Calculated properties

Calculations on Mn2Mo3O8 (P63mc) (temperature: 300) with Boltzmann equation in r2SCAN yield a mean relative spectral width of the phonon modes at 300 K from Boltzmann transport theory at the r²SCAN level of 1.23 % and a coherence fraction κ_C/(κ_P + κ_C) at 300 K from r2SCAN BTE calculations of 3.00 %.

With Boltzmann equation in r2SCAN, we obtain for MnGe2O6 (P42/mnm) (temperature: 300, grain: 20) a mean relative spectral width of the phonon modes at 300 K from Boltzmann transport theory at the r²SCAN level of 0.82 % and a coherence fraction κ_C/(κ_P + κ_C) at 300 K from r2SCAN BTE calculations of 1.45 %.